Calculated properties

At the N12 level, Co₂Ni₈Zn (#12) shows a magnetic moment per formula unit of 6.68 μB.
At the r2SCAN level, La₃Rh₂ (#148) shows a magnetic moment per formula unit of 0.19 μB.
According to PBE+U, Eu2SnP2 (Ibam) (remark: another spin order may be lower) has a magnetic moment per formula unit of 14.15 μB.
According to r2SCAN, InTe3 (P21/m) has a magnetic moment per formula unit of 0.00 μB.
At the r2SCAN level, Co₈RhPt (#83) (remark: another spin order may be lower) shows a magnetic moment per formula unit of 16.71 μB.
According to PBEsol, Ni₂₁Ru₂B₆ (#225) has a magnetic moment per formula unit of 3.71 μB.
At the r²SCANh level, EuPd2Si2 (I4/mmm) (remark: in its own antiferromagnetic order) shows a magnetic moment per formula unit of 0.00 μB.
At the BEEF-vdW level, IrIn₂BiO₈ (#65) (remark: other calculations of this phase find no net moment) shows a magnetic moment per formula unit of 1.84 μB.
According to revPBE, rock-salt EuS (#225) has a magnetic moment per formula unit of 7.0 μB.
According to r2SCAN, FeRhPdCu (#216) has a magnetic moment per formula unit of 4.37 μB.
According to r2SCAN, PdPtAl₄ (#123) has a magnetic moment per formula unit of 0.00 μB.
At the r²SCAN+U level, LiMg14Ni4MoO20 (P21/m) shows a magnetic moment per formula unit of 0.00 μB.
At the r²SCAN+U level, Ag₄U₃O₁₀ (#65) (remark: the magnetic order is undecided) shows a magnetic moment per formula unit of 1.01 μB.
According to r2SCAN, SrCuF₄ (#36) has a magnetic moment per formula unit of 0.00 μB.
At the PBE level, NiAuCo₂In₂ (#156) (remark: another spin order may be lower) shows a magnetic moment per formula unit of 1.76 μB.
At the r2SCAN level, Ni₆Zn₂C (#123) (remark: the magnetic order is undecided) shows a magnetic moment per formula unit of 0.00 μB.
At the r2SCAN level, Rb₂HgSe₂ (#72) shows a magnetic moment per formula unit of 0.00 μB.
According to r²SCAN+U, Mn2FeSbO6 (P21/c) has a magnetic moment per formula unit of 0.00 μB.
According to revTPSS, C16 Zr₂Ni has a magnetic moment per formula unit of 0.00 μB.
At the r2SCAN level, YPd2Pt (P4/mmm) shows a magnetic moment per formula unit of 0.00 μB.
According to r2SCAN, Pd₄Au₃ (#166) (remark: the magnetic order is undecided) has a magnetic moment per formula unit of 1.31 μB.
According to SCAN, CoPtNi (#156) (remark: another spin order may be lower) has a magnetic moment per formula unit of 2.83 μB.
At the r2SCAN level, Pb₂GeTa₄O₁₃ (#4) shows a magnetic moment per formula unit of 0.00 μB.
According to r²SCAN+rVV10, InPuSn₂Br₈ (#10) has a magnetic moment per formula unit of 5.00 μB.
According to PBEsol, MoFeSi (#62) has a magnetic moment per formula unit of 0.00 μB.
According to r²SCAN+U, rutile MoO2 (P42/mnm) has a magnetic moment per formula unit of 2.00 μB.
According to r2SCAN, Ni₆AlGe (#225) has a magnetic moment per formula unit of 1.23 μB.
According to r²SCAN+rVV10, VMoNF₅ (#7) has a magnetic moment per formula unit of 3.00 μB.
According to r²SCAN+U, La₂FeAlO₆ (#148) has a magnetic moment per formula unit of 0.00 μB.
At the r²SCAN+rVV10 level, ScC₂O₄Cl₃ (#12) shows a magnetic moment per formula unit of 0.00 μB.
According to r2SCAN, CsReBr₄ (#123) has a magnetic moment per formula unit of 0.00 μB.
According to r²SCAN+rVV10, C₁₀H₆Cl₄CuF₂N₂ (#2) has a magnetic moment per formula unit of 0.00 μB.